Computed values

## Sr3Ta2O8 in C2/c
r2SCAN results
highest lattice vibrational frequency: 778 cm⁻¹
zone-center wavenumber νLO of the highest longitudinal mode: 778 cm⁻¹
mean vibrational frequency: 331 cm⁻¹
θD (from mean phonon frequency): 635 K
largest phonon band gap: 23 cm⁻¹
zero-point energy (ZPE): 61.6 meV/atom

## Y2FeO5 in Pnma
r2SCAN+U results
remark: may be too low, without LO-TO splitting
highest lattice vibrational frequency: 727 cm⁻¹

## BaCdO2 in Pnma
r2SCAN results
highest lattice vibrational frequency: 484 cm⁻¹
mean vibrational frequency: 212 cm⁻¹
θD (from mean phonon frequency): 406 K
largest phonon band gap: 16 cm⁻¹
zero-point energy (ZPE): 39.4 meV/atom
specific heat capacity at constant volume cV (T = 298 K): 0.318 J/(g K)

## GaS in R3m
r2SCAN+rVV10 results
highest lattice vibrational frequency: 377 cm⁻¹
mean vibrational frequency: 223 cm⁻¹
θD (from mean phonon frequency): 428 K
largest phonon band gap: 57 cm⁻¹
zero-point energy (ZPE): 41.5 meV/atom
specific heat capacity at constant volume cV (T = 298 K): 0.438 J/(g K)
expt.: GaS (hexagonal, P63/mmc): Debye temperature 215 K

## SmTaO4 in P2/c
r2SCAN results
highest lattice vibrational frequency: 830 cm⁻¹
zone-center wavenumber νLO of the highest longitudinal mode: 830 cm⁻¹
mean vibrational frequency: 357 cm⁻¹
θD (from mean phonon frequency): 686 K
largest phonon band gap: 0 cm⁻¹
zero-point energy (ZPE): 66.5 meV/atom

## La3FeInS7 in P63
r2SCAN results
highest lattice vibrational frequency: 366 cm⁻¹
zone-center wavenumber νLO of the highest longitudinal mode: 366 cm⁻¹
mean vibrational frequency: 176 cm⁻¹
θD (from mean phonon frequency): 337 K
largest phonon band gap: 28 cm⁻¹
zero-point energy (ZPE): 32.7 meV/atom

## Rb2Tl2PdO6 in C2/m
r2SCAN results
highest lattice vibrational frequency: 557 cm⁻¹
zone-center wavenumber νLO of the highest longitudinal mode: 557 cm⁻¹
mean vibrational frequency: 272 cm⁻¹
θD (from mean phonon frequency): 523 K
largest phonon band gap: 16 cm⁻¹
zero-point energy (ZPE): 50.7 meV/atom

## Cu2Mn3O8 in C2/m
r2SCAN+U results
highest lattice vibrational frequency: 707 cm⁻¹
zone-center wavenumber νLO of the highest longitudinal mode: 700 cm⁻¹
mean vibrational frequency: 403 cm⁻¹
θD (from mean phonon frequency): 774 K
largest phonon band gap: 0 cm⁻¹
zero-point energy (ZPE): 75.0 meV/atom

## Ta2Co2AlSb in I-42d
r2SCAN results
highest lattice vibrational frequency: 361 cm⁻¹
zone-center wavenumber νLO of the highest longitudinal mode: 359 cm⁻¹
mean vibrational frequency: 213 cm⁻¹
θD (from mean phonon frequency): 409 K
largest phonon band gap: 0 cm⁻¹
zero-point energy (ZPE): 39.6 meV/atom

## Na3PaSn2S6 in C2/m
r2SCAN results
highest lattice vibrational frequency: 325 cm⁻¹
mean vibrational frequency: 151 cm⁻¹
θD (from mean phonon frequency): 290 K
largest phonon band gap: 9 cm⁻¹
zero-point energy (ZPE): 28.1 meV/atom
specific heat capacity at constant volume cV (T = 298 K): 0.389 J/(g K)

## SrCa2SnSe4 in P2/m
r2SCAN+rVV10 results
highest lattice vibrational frequency: 251 cm⁻¹
zone-center wavenumber νLO of the highest longitudinal mode: 251 cm⁻¹
mean vibrational frequency: 127 cm⁻¹
θD (from mean phonon frequency): 244 K
largest phonon band gap: 0 cm⁻¹
zero-point energy (ZPE): 23.6 meV/atom

## KZn(BH4)3 in R3
r2SCAN results
highest lattice vibrational frequency: 2566 cm⁻¹
zone-center wavenumber νLO of the highest longitudinal mode: 2563 cm⁻¹
mean vibrational frequency: 1023 cm⁻¹
θD (from mean phonon frequency): 1963 K
largest phonon band gap: 727 cm⁻¹
zero-point energy (ZPE): 190.3 meV/atom

## Sr2Ca3As4 in P21/c
r2SCAN+rVV10 results
highest lattice vibrational frequency: 252 cm⁻¹
zone-center wavenumber νLO of the highest longitudinal mode: 252 cm⁻¹
mean vibrational frequency: 140 cm⁻¹
θD (from mean phonon frequency): 269 K
largest phonon band gap: 0 cm⁻¹
zero-point energy (ZPE): 26.1 meV/atom

## MnSnGeO6 in P42nm
r2SCAN+U results
highest lattice vibrational frequency: 812 cm⁻¹
mean vibrational frequency: 421 cm⁻¹
θD (from mean phonon frequency): 808 K
largest phonon band gap: 51 cm⁻¹
zero-point energy (ZPE): 78.3 meV/atom
specific heat capacity at constant volume cV (T = 298 K): 0.463 J/(g K)

## HfP2O6F2 in P-3m1
r2SCAN+rVV10 results
highest lattice vibrational frequency: 1316 cm⁻¹
zone-center wavenumber νLO of the highest longitudinal mode: 1298 cm⁻¹
mean vibrational frequency: 484 cm⁻¹
θD (from mean phonon frequency): 929 K
largest phonon band gap: 291 cm⁻¹
zero-point energy (ZPE): 90.1 meV/atom

## GeSiAsP in P3m1
r2SCAN+rVV10 results
highest lattice vibrational frequency: 474 cm⁻¹
zone-center wavenumber νLO of the highest longitudinal mode: 473 cm⁻¹
mean vibrational frequency: 248 cm⁻¹
θD (from mean phonon frequency): 476 K
largest phonon band gap: 57 cm⁻¹
zero-point energy (ZPE): 46.1 meV/atom